Simulation summary

Task: estimate the a model fitted to full electron-phonon transport (PBEsol, on bands fitted to HSE06's) result for CuAlS₂ (copper aluminum sulfide) [No. 33] (carriers: electrons).
Answer: peak directionally averaged thermoelectric power factor for electrons, predicted by a model fit to full matrix elements 8.1 μW/(cm K²)